{"compound": "CuCrTeO6", "space_group": "P42nm", "method": "r2SCAN", "J_s [T]": 0.13, "spin polarization P at the Fermi energy [%]": 100}
{"compound": "FeNi2Rh9", "space_group": "P4/mmm", "method": "r2SCAN", "J_s [T]": 0.69, "spin polarization P at the Fermi energy [%]": -26}
{"compound": "iron sesquioxide", "space_group": "Imma, No. 74", "experiment": "Fe2O3 (γ): saturation magnetisation 0.478 T (298 K)", "method": "r2SCAN+U", "J_s [T]": 0.52, "lowest energy among non-FM spin configurations, referenced to FM [meV per magnetic atom]": -281}
{"compound": "Ni8Pt6Al", "space_group": "P-1", "method": "r2SCAN", "J_s [T]": 0.47, "spin polarization P at the Fermi energy [%]": -61}
{"compound": "Sc5CoBi2", "space_group": "Pbam", "method": "r2SCAN", "J_s [T]": 0.003, "spin polarization P at the Fermi energy [%]": -22}
{"compound": "Nb6MnK2Cl18", "space_group": "R-3, No. 148", "method": "r2SCAN+U", "J_s [T]": 0.093}
{"compound": "Y2CuAs", "space_group": "Amm2", "method": "r2SCAN", "J_s [T]": 0.12, "spin polarization P at the Fermi energy [%]": 6}
{"compound": "Ag4ZrF10", "space_group": "I4/m", "method": "r2SCAN", "J_s [T]": 0.12, "spin polarization P at the Fermi energy [%]": -100}